compound	symmetry	case	method	remark	result
α-BeCl2	Ibam	Al on Be's site, in the growth that favours it most	r²SCAN+rVV10 with HSE06 band edges	-	formation energy with Fermi level in mid gap 1.26 eV
orthorhombic C6H6N4Ni	Pbcn, No. 60	-	r²SCAN+rVV10	-	exfoliation energy 15.4 meV/Å²; exfoliation energy 29 meV/atom; layer ionisation energy 4.73 eV; layer electron affinity 2.50 eV; layer thickness between outermost nuclei 4.87 Å
C20H32Cl2MnN4O12	P-1	-	r²SCAN+rVV10	-	electron effective mass 2.30 electron masses
Ti2InN	P63/mmc	(0001) surface, ending in half a plane of In over Ti	r²SCAN	-	tensile surface stress averaged over directions 3.2 N/m
hexagonal Pd9Mn3LaSrSb3P4	P-6, No. 174	-	r²SCAN	-	density 8.09 g/cm³; energy above competing phases 44 meV/atom; cohesive energy 4.21 eV/atom; states at Fermi level 0.38 per eV per atom
orthorhombic barium disilicate	Pnma, No. 62	-	r²SCAN	-	elastic constant (C11) 100 GPa; elastic constant (C12) 16.7 GPa; elastic constant (C13) 26.6 GPa; elastic constant (C22) 56.7 GPa; elastic constant (C23) 23.5 GPa; elastic constant (C33) 63.1 GPa
rhombohedral Zn4CdS3Te2	R3m, No. 160	-	MACE-MPA-0 (machine-learned potential)	-	lowest optical phonon at the zone centre (negative if imaginary) 26.42 cm⁻¹
rhombohedral Mn2Rb3Br8	R-3m, No. 166	-	r²SCAN+U+rVV10	-	mean Bader basin volume (Rb) 29.9 Å³; mean Bader basin volume (Mn) 14.0 Å³; mean Bader basin volume (Br) 41.9 Å³
orthorhombic CrCd2LiF8	Cmmm, No. 65	-	r²SCAN+U shifted to the HSE06 gap	-	onset of direct absorption at 1 per μm 5.73 eV; theoretical onset above band gap 0.46 eV; onset of direct absorption at 10 per μm 7.45 eV; direct absorption at 589 nm 0.00 per μm; efficiency of an ideal solar cell 0.5 μm thick by direct absorption 0.0 %
monoclinic InYLi2S4	P2/m, No. 10	-	r²SCAN	-	distance to the next valence band 0.01 eV
tetragonal ZnCu2Cl4	P-42m, No. 111	same cell size and shape as Cu2ZnBr4	HSE06	-	theoretical band gap 2.90 eV
monoclinic GaBiCa2O6	P21/c, No. 14	point defect V_O, site multiplicity 4, Wyckoff letter e, coordinates 0.26 0.7 0.05	r²SCAN with HSE06 band edges	further charges may be stable	zero phonon line (hole capture at charge +1) 1.85 eV; relaxation energy (hole capture at charge +1) 0.92 eV; mean phonon energy (hole capture at charge +1) 44 meV; lower bound on the Huang Rhys factor (hole capture at charge +1) 21.1; classical barrier to nonradiative capture (hole capture at charge +1) 0.24 eV; emission peak if radiative (hole capture at charge +1) 0.93 eV
TiCo2Al2	I4/mmm	at 2 GPa	MACE-MPA-0 (machine-learned potential)	doubtful: it relaxed to a cell whose proportions differ from the given one's by over 8%	lowest optical phonon at the zone centre (negative if imaginary) 170.0 cm⁻¹
cubic CoMnSb	Fm-3m, No. 225	(100) slab, Sb-terminated, with 4 Co beneath	r²SCAN	-	work function 4.50 eV
tetragonal ordered Cd0.75Hg0.25Se	I-42m, No. 121	-	WC	-	formation energy -0.48 eV per atom
orthorhombic Zr2MnN3	Immm, No. 71	-	r²SCAN	-	mean Bader charge (Mn) 0.90 e; mean Bader charge (Zr) 2.17 e; mean Bader charge (N) -1.75 e
cubic Bi4Cu3La3	I-43d, No. 220	point defect Cu_i, at the allowed chemical potentials that minimize its formation energy	r²SCAN+rVV10 with HSE06 band edges	-	formation energy with Fermi level in mid gap 1.39 eV
Pd2Sb	Cmc21	(100) surface, ending in Pd2Sb over Pd2Sb	r²SCAN	-	work function 4.63 eV
hexagonal Al3AuPtNiZr3	P-6, No. 174	-	r²SCAN	-	states at Fermi level with spin-orbit coupling 0.39 per eV per atom
tetragonal AlMgBa	I4/mmm, No. 139	-2% uniaxial deformation along [110]	HSE06	-	lowest optical phonon at the zone centre (negative if imaginary) 68.45 cm⁻¹
monoclinic AuCuBa4O4Cl2	C2/m, No. 12	-	PBEsol	doubtful	hole mass (harmonic mean over directions) 8.032 m_e
tetragonal Pd5MnMg4	P4/mmm, No. 123	-	SevenNet-l3i5 (machine-learned potential)	not the ground state	lowest optical phonon at the zone centre (negative if imaginary) 41.77 cm⁻¹
CaScNi2P2	P-3m1	-	r²SCAN	-	field gradient Vzz (P) 0.22 ×10²¹ V/m²; field gradient's asymmetry (P) 0.00
monoclinic ZnAgF4	P21/c, No. 14	-	r²SCAN	-	Curie Weiss temperature -22 K
trigonal WTiCoO6	P-31c, No. 163	(2-1-14) slab, terminated by half a layer of O, with O, half a layer of O and CoTiW beneath, from the bulk band edges	r²SCAN+U	-	surface ionization energy 8.09 eV
monoclinic Na3CmI6	C2, No. 5	-	r²SCAN+rVV10	-	electrons per atom (filled shells, Cm 6d) 1.9; electrons per atom (filled shells, Cm 5f) 7.2; band centre from the valence band top (filled shells, Cm 5f) -2.56 eV; electrons per atom (filled shells, I 5p) 5.5; band centre from the valence band top (filled shells, I 5p) -1.23 eV
orthorhombic BiCuSF2	Cmcm, No. 63	(110) slab, 7.3 Å thick	r²SCAN	-	surface electron affinity 3.34 eV
trigonal Sc2YN3	P-3m1, No. 164	point defect Zr_Y, at the allowed chemical potentials that minimize its formation energy	r²SCAN with HSE06 band edges	Its formation energy is below zero at every Fermi level, so either the crystal takes up this defect in bulk, or a competing phase that would limit it isn't listed	formation energy with Fermi level at valence band top (charge +1) -1.38 eV; formation energy with Fermi level at valence band top (charge 0) -0.47 eV
rutile (titanium dioxide)	-	point defect Pd_Ti	HSE06	further charges may be stable	zero phonon line (hole capture at charge -1) 1.92 eV; relaxation energy (hole capture at charge -1) 0.96 eV; mean phonon energy (hole capture at charge -1) 80 meV; lower bound on the Huang Rhys factor (hole capture at charge -1) 12.1; classical barrier to nonradiative capture (hole capture at charge -1) 0.24 eV; emission peak if radiative (hole capture at charge -1) 0.95 eV
trigonal VCsSbI6	P312, No. 149	-	r²SCAN+U+rVV10	-	electron mass (in the ab plane) 2.3 m_e; electron mass (along c) 2.5 m_e
monoclinic NpCeLa2N4	P2/m, No. 10	-	r²SCAN	-	volume 16.9 Å³ per atom
rhombohedral Co8V5	R-3m, No. 166	-	r²SCAN	-	magnetic moment 0.75 μB per atom